First-principles data

Crystal & Space group & Theory & Result \\
\hline
orthorhombic Sr2La6Cu3TiO16 & Cmmm & DFT (r2SCAN) & total magnetic moment per formula unit 0.00 μB \\
monoclinic BaCuAuF6 & C2 & HSE03 & total magnetic moment 0.00 μB/formula unit \\